* TiNbC in R3m: PBEsol cell volume (hexagonal axes) 120.0 Å³, number of formula units Z 3
* Sc3In2Ga3 in P-6m2: PW91 volume of the unit cell (Z = 1) 172.8 Å³, volume per atom 21.60 Å³